DFT results

| crystal | symmetry | theory | result |
|---|---|---|---|
| ordered Ga0.5Al0.5Sb | No. 122 | r2SCAN+rVV10 | hole mass (in the ab plane) 0.32 m_e; hole mass (along c) 0.32 m_e |
| Ag6CuF8 | C2/m | r2SCAN meta-GGA | hole mass (at 15° from c) 8.4 m_e; hole mass (along b) 16 m_e; hole mass (at 15° from the normal to the bc plane) 45 m_e |
| C12H7Cl3 | No. 2 | r2SCAN+rVV10 | hole mass (at 6° from a) 1.4 m_e; hole mass (at 8° from b) 7.1 m_e |
| Cd3AsI3 | Pm | r2SCAN+rVV10 | hole mass (along b) 0.17 m_e; hole mass (at 11° from [10−1]) 2.6 m_e; hole mass (at 9° from [101]) 2.7 m_e |
| HgNa2K2P2 | No. 166 | r2SCAN+rVV10 | hole mass (in the ab plane) 3.5 m_e; hole mass (along c) 3.2 m_e |
| KNdTe2 | R-3m | r2SCAN+rVV10 | hole mass (in the ab plane) 0.40 m_e; hole mass (along c) 2.0 m_e |
| Ca3As2P | No. 189 | r2SCAN+rVV10 | hole mass (in the ab plane) 0.63 m_e; hole mass (along c) 0.38 m_e |
| YbH2 | No. 62 | r2SCAN meta-GGA | hole mass (along c) 25 m_e; hole mass (along a) 29 m_e; hole mass (along b) 43 m_e |